Computed values

Within PBEsol+DMFT, Na2TiAlTe4 in P-3m1 (periodic 1/1 multilayer) is found to have a largest screened d-shell local moment in the paramagnetic phase of 0.674 Bohr magnetons, a max. instantaneous d moment of 1.668 Bohr magnetons and a quasiparticle mass enhancement of 1.681. NiSiGe in P4/nmm (1 + 1 superlattice) was studied in PBEsol+DMFT, where its largest screened d-shell local moment in the paramagnetic phase equals 0.025 Bohr magnetons, its max. instantaneous d moment equals 0.979 Bohr magnetons and its quasiparticle mass enhancement equals 1.078. Within PBEsol+DMFT, Ta2MnFeRu4 in I4/mmm is found to have a largest screened d-shell local moment in the paramagnetic phase of 3.512 Bohr magnetons and a max. instantaneous d moment of 3.698 Bohr magnetons. Within PBEsol+DMFT, Zr4AlFe15Au4 in R3m is found to have a largest screened d-shell local moment in the paramagnetic phase of 1.695 Bohr magnetons and a max. instantaneous d moment of 2.317 Bohr magnetons. RuAl in P4/mmm was studied in PBEsol+DMFT, where its largest screened d-shell local moment in the paramagnetic phase equals 0.135 Bohr magnetons, its max. instantaneous d moment equals 1.411 Bohr magnetons and its quasiparticle mass enhancement equals 1.208. Ag2MnSiS4 in I-42m was studied in PBEsol+DMFT, where its largest screened d-shell local moment in the paramagnetic phase equals 4.803 Bohr magnetons and its max. instantaneous d moment equals 4.824 Bohr magnetons. beta-V2N in P-31m was studied in PBEsol+DMFT, where its largest screened d-shell local moment in the paramagnetic phase equals 0.137 Bohr magnetons, its max. instantaneous d moment equals 1.806 Bohr magnetons and its quasiparticle mass enhancement equals 1.300. Within PBEsol+DMFT, Co2Pt3Ni2 in Cm is found to have a largest screened d-shell local moment in the paramagnetic phase of 1.646 Bohr magnetons and a max. instantaneous d moment of 1.911 Bohr magnetons. V2GaC in P63/mmc was studied in PBEsol+DMFT, where its largest screened d-shell local moment in the paramagnetic phase equals 0.159 Bohr magnetons, its max. instantaneous d moment equals 1.795 Bohr magnetons and its quasiparticle mass enhancement equals 1.212. MnPd4Pt in C2/m (+1% biaxial strain in the (001) plane) was studied in PBEsol+DMFT, where its largest screened d-shell local moment in the paramagnetic phase equals 4.092 Bohr magnetons and its max. instantaneous d moment equals 4.169 Bohr magnetons. Within PBEsol+DMFT, CoFe2 in Cmcm is found to have a largest screened d-shell local moment in the paramagnetic phase of 0.924 Bohr magnetons, a max. instantaneous d moment of 2.027 Bohr magnetons and a quasiparticle mass enhancement of 2.074. CoPtAl2 in P21 was studied in PBEsol+DMFT, where its largest screened d-shell local moment in the paramagnetic phase equals 0.452 Bohr magnetons, its max. instantaneous d moment equals 1.398 Bohr magnetons and its quasiparticle mass enhancement equals 1.617.